We ran r²SCAN on Ce3Tl (#221) and found that its volume of the conventional unit cell (4 atoms) is 118.1 Å³.
We ran EAM (force field) on PdCuAg5Au (Fmm2) and found that its volume of the conventional unit cell is 513.6 Å³ and its number of atoms in the cell is 32.
When HfNi5Si (#123) is calculated with r²SCAN, the volume of the conventional unit cell (Z = 1) is 86.87 Å³ and the volume per atom is 12.41 Å³.
When TiSi (Cmmm) is calculated with r2SCAN+rVV10, the volume of the conventional unit cell (4 atoms) is 57.14 Å³.
When GdPd2SiGe (#63) is calculated with HISS, the volume of the conventional unit cell is 353.3 Å³ and the number of atoms in the cell is 20.
When Na3TaO4 (P-43n) is calculated with HSE, the volume of the conventional unit cell is 239.2 Å³ and the number of formula units Z is 2.
We ran LDA on Cr2OSI2 (Pmm2) and found that its volume of the conventional unit cell (6 atoms) is 130.9 Å³ and its volume per atom is 21.81 Å³.
When CoPd2PtS6 (#148) is calculated with MACE-MPA-0 (machine-learned potential), the volume of the conventional unit cell (hexagonal axes, Z = 3) is 540.5 Å³.
When CaNiRu2B2 (#74) is calculated with r²SCAN, the volume of the conventional unit cell (Z = 4) is 298.8 Å³ and the volume per atom is 12.45 Å³.
We ran PET-OMat-S+D3(BJ) (machine-learned potential) on C6Br4O6Ru2 (C2/m) and found that its volume of the conventional unit cell is 720.9 Å³ and its number of formula units Z is 2.
When SnSi2 (I41/amd) is calculated with PET-MAD-S 1.6 (machine-learned potential), the volume of the conventional unit cell is 295.4 Å³ and the number of atoms in the cell is 12.
When YCoW2O8 (P2) is calculated with r2SCAN+U, the volume of the conventional unit cell is 285.6 Å³ and the number of atoms in the cell is 24.
When InB4Sb5 (#44) is calculated with GGA-PBEsol, the volume of the conventional unit cell is 402.9 Å³ and the number of formula units Z is 2.
When thortveitite-type In2Si2O7 is calculated with PET-OMat-S (machine-learned potential), the volume of the conventional unit cell is 273.3 Å³ and the number of atoms in the cell is 22.
We ran r²SCAN on Sr2MgGe2O7 (P-421m) and found that its volume of the conventional unit cell (24 atoms) is 356.5 Å³.
When TiPtSiGe (#26) is calculated with PET-OMAD-S (machine-learned potential) (remark: doubtful: it relaxed to a cell whose proportions differ from the given one's by over 8%), the volume of the conventional unit cell (Z = 2) is 123.5 Å³.
When KEuSiS4 (P21) is calculated with LDA, the volume of the conventional unit cell (14 atoms) is 318.5 Å³ and the volume per atom is 22.75 Å³.
We ran GFN1-xTB (tight binding) on Nb7W (#139) and found that its volume of the conventional unit cell (Z = 2) is 295.0 Å³.
We ran r²SCAN on Sc2HfO5 (#15) and found that its volume of the conventional unit cell (Z = 4) is 394.2 Å³ and its volume per atom is 12.32 Å³.
We ran GGA-PBEsol on Mn2FeNi9 (#164) and found that its volume of the conventional unit cell is 128.9 Å³ and its number of formula units Z is 1.
When Mo3TlSe3 (P63/m) is calculated with GGA-PBEsol, the volume of the conventional unit cell (14 atoms) is 306.5 Å³.
We ran r²SCAN on B2 RuHf and found that its volume of the conventional unit cell is 33.54 Å³ and its number of atoms in the cell is 2.
We ran GGA-PBE on stannite-type CuMn2InSe4 (I-42m) and found that its volume of the conventional unit cell (16 atoms) is 397.8 Å³ and its volume per atom is 24.86 Å³.
When Ag3FeSc3RhO9 (#25) is calculated with r2SCAN+U, the volume of the conventional unit cell (Z = 2) is 438.9 Å³.